First-principles data

Mn6FeGaC2 (Fm-3m) by DFT (PBEsol) => mean distance between the carbon site and the 6 closest atoms 1.893 Å